Computed values

TiPtAl2 (space group Fm-3m) by DFT-PBEsol -> elastic constant C12 130.1 GPa, elastic constant C44 84.93 GPa, largest spin moment on one atom 1.423 μB, Poisson's ratio (Hill average) 0.329, longitudinal speed of sound in a polycrystal 5.261 km/s, transverse speed of sound in a polycrystal 2.655 km/s
FePt2Ti (space group I4/mmm) by DFT-r2SCAN -> elastic constant C12 191.6 GPa, elastic constant C13 157.3 GPa, elastic constant C33 350.4 GPa, elastic constant C44 126.0 GPa, largest spin moment on one atom 3.048 μB, Poisson's ratio (Hill average) 0.288
GaNiPt2 (space group P4/mmm) by DFT-PBEsol -> elastic constant C12 190.2 GPa, elastic constant C13 185.1 GPa, elastic constant C33 290.8 GPa, elastic constant C44 100.9 GPa, largest spin moment on one atom 0.366 μB, Poisson's ratio (Hill average) 0.329